According to PBEsol, monoclinic Ru₂CaS₅O in #8 has a cell volume V (18 atoms) of 288.6 Å³.